ZnAlAsSe (R3m), Al vacancy by r²SCAN with HSE06 band edges => zero-phonon energy for electron capture at a centre of charge 0 1.60 eV, E_rel (e⁻ capture at q = 0) 0.28 eV, avg. phonon energy (e⁻ capture at q = 0) 19 meV, lower bound to the Huang-Rhys S factor for electron capture at a centre in charge state 0 14.4, classical CC-diagram barrier to nonradiative electron trapping by a defect of charge 0 1.54 eV, peak photon energy emitted if electron capture by the 0 charge state is radiative 1.32 eV
hexagonal Er3CuSnS7 (P6_3, No. 173), Mg_Er center by r²SCAN with HSE06 band edges (remark: further charges may be stable) => zero-phonon energy for electron capture at a centre of charge 0 1.83 eV, E_rel (e⁻ capture at q = 0) 0.38 eV, avg. phonon energy (e⁻ capture at q = 0) 25 meV, lower bound to the Huang-Rhys S factor for electron capture at a centre in charge state 0 15.0, classical CC-diagram barrier to nonradiative electron trapping by a defect of charge 0 1.41 eV, peak photon energy emitted if electron capture by the 0 charge state is radiative 1.45 eV
6H-SiC, V_C center, site 2b at 1/3 2/3 0.04 by DD-RSH-CAM (remark: further charges may be stable) => zero-phonon line energy E_ZPL for capture of a hole by the defect with charge +1 1.89 eV, Franck-Condon shift dFC for capture of a hole by a center of charge +1 0.59 eV, mean phonon energy Eph for capture of a hole by the +1 charge state 64 meV, lower-bound estimate of the Huang–Rhys parameter S for hole trapping in charge state +1 9.2, classical barrier ΔEb for non-radiative hole capture in the +1 charge state 0.72 eV, free-to-bound emission peak (radiative hole capture, initial q = +1) 1.31 eV
monoclinic NbS4 (C2/c, No. 15), F_S center, site 8f at 0.23 0.31 0.76 by r²SCAN+rVV10 with HSE06 band edges (remark: further charges may be stable) => zero-phonon energy for electron capture at a centre of charge 0 1.11 eV, E_rel (e⁻ capture at q = 0) 0.15 eV, avg. phonon energy (e⁻ capture at q = 0) 36 meV, lower bound to the Huang-Rhys S factor for electron capture at a centre in charge state 0 4.3, classical CC-diagram barrier to nonradiative electron trapping by a defect of charge 0 1.51 eV, peak photon energy emitted if electron capture by the 0 charge state is radiative 0.96 eV
CaZn2As2 (P-3m1), O on As's site by r²SCAN with HSE06 band edges => zero-phonon line energy E_ZPL for capture of a hole by the defect with charge 0 0.69 eV, Franck-Condon shift dFC for capture of a hole by a center of charge 0 0.60 eV, mean phonon energy Eph for capture of a hole by the 0 charge state 16 meV, lower-bound estimate of the Huang–Rhys parameter S for hole trapping in charge state 0 38.1, classical barrier ΔEb for non-radiative hole capture in the 0 charge state 0.00 eV
tetragonal KNa2O(OH) (I4mm, No. 107), V_Na center by r²SCAN with HSE06 band edges (remark: further charges may be stable) => zero-phonon energy for electron capture at a centre of charge 0 2.39 eV, E_rel (e⁻ capture at q = 0) 0.98 eV, avg. phonon energy (e⁻ capture at q = 0) 99 meV, classical CC-diagram barrier to nonradiative electron trapping by a defect of charge 0 0.51 eV, peak photon energy emitted if electron capture by the 0 charge state is radiative 1.41 eV
Ca3Ga2N4 (C2/c), Ca vacancy, site 4e at 0 0.1 0.25 by r²SCAN with HSE06 band edges => zero-phonon energy for electron capture at a centre of charge -1 2.77 eV, E_rel (e⁻ capture at q = -1) 0.54 eV, avg. phonon energy (e⁻ capture at q = -1) 51 meV, lower bound to the Huang-Rhys S factor for electron capture at a centre in charge state -1 10.6, classical CC-diagram barrier to nonradiative electron trapping by a defect of charge -1 2.28 eV, peak photon energy emitted if electron capture by the -1 charge state is radiative 2.23 eV
C (Fd-3m), interstitial Mn by DD-RSH-CAM => zero-phonon energy for electron capture at a centre of charge +1 3.45 eV, E_rel (e⁻ capture at q = +1) 0.35 eV, avg. phonon energy (e⁻ capture at q = +1) 44 meV, lower bound to the Huang-Rhys S factor for electron capture at a centre in charge state +1 8.0, classical CC-diagram barrier to nonradiative electron trapping by a defect of charge +1 6.91 eV, peak photon energy emitted if electron capture by the +1 charge state is radiative 3.10 eV
t-ZrO2, Al_Zr center by r²SCAN with HSE06 band edges => zero-phonon energy for electron capture at a centre of charge 0 4.69 eV, E_rel (e⁻ capture at q = 0) 1.79 eV, avg. phonon energy (e⁻ capture at q = 0) 51 meV, lower bound to the Huang-Rhys S factor for electron capture at a centre in charge state 0 35.2, classical CC-diagram barrier to nonradiative electron trapping by a defect of charge 0 1.18 eV, peak photon energy emitted if electron capture by the 0 charge state is radiative 2.90 eV
benitoite-type KMgP3O9, V_K center by r²SCAN with HSE06 band edges (remark: further charges may be stable) => zero-phonon energy for electron capture at a centre of charge 0 5.38 eV, E_rel (e⁻ capture at q = 0) 1.45 eV, avg. phonon energy (e⁻ capture at q = 0) 91 meV, lower bound to the Huang-Rhys S factor for electron capture at a centre in charge state 0 15.9, classical CC-diagram barrier to nonradiative electron trapping by a defect of charge 0 2.66 eV, peak photon energy emitted if electron capture by the 0 charge state is radiative 3.93 eV
orthorhombic Cu2O3 (copper(III) oxide) (Fdd2), copper-site holmium by r²SCAN with HSE06 band edges => zero-phonon line energy E_ZPL for capture of a hole by the defect with charge 0 0.96 eV, Franck-Condon shift dFC for capture of a hole by a center of charge 0 0.09 eV, free-to-bound emission peak (radiative hole capture, initial q = 0) 0.87 eV
ZnAl2O4 spinel (Fd-3m, No. 227), Mn_Zn center by hybrid DFT (HSE06) => zero-phonon energy for electron capture at a centre of charge +1 4.45 eV, E_rel (e⁻ capture at q = +1) 1.42 eV, avg. phonon energy (e⁻ capture at q = +1) 87 meV, lower bound to the Huang-Rhys S factor for electron capture at a centre in charge state +1 16.3, classical CC-diagram barrier to nonradiative electron trapping by a defect of charge +1 1.61 eV, peak photon energy emitted if electron capture by the +1 charge state is radiative 3.02 eV